r²SCAN+rVV10 run on AgGaTe2(110)/AgInSe2(110) junction finished: interfacial work of separation = 0.84 J/m², d_min across the interface = 2.42 Å, interface dipole energy = -0.20 eV